Simulation summary

* rhombohedral HfZrCN in R3m, rhombohedral: MACE-MPA-0 (machine-learned potential) unit cell volume (hexagonal axes, Z = 3) 147.2 Å³
* monoclinic AgCrTe2 in Cm, monoclinic: r2SCAN (remark: not the ground state) unit cell volume 209.8 Å³, number of formula units Z 2
* Be2Ge2P3Sb in C2: HSE06 unit cell volume (16 atoms) 304.9 Å³, volume per atom 19.05 Å³
* monoclinic Ag8Cu8Zn8Sn7IrSe32 in C2, monoclinic: r2SCAN+rVV10 unit cell volume 3072 Å³, number of formula units Z 2
* orthorhombic Sc4Bi3S in Cmmm, orthorhombic: BEEF-vdW unit cell volume 406.3 Å³, number of formula units Z 2, volume per atom 25.40 Å³
* AmN in Fm-3m: r2SCAN unit cell volume 125.2 Å³, number of atoms in the cell 8, volume per atom 15.65 Å³
* Bi5SbSe3Te3 in P3m1: LDA unit cell volume 361.8 Å³, number of formula units Z 1, volume per atom 30.15 Å³
* tetragonal TiMnSb in P4/nmm, tetragonal: MACE-MPA-0 (machine-learned potential) unit cell volume 104.4 Å³, number of formula units Z 2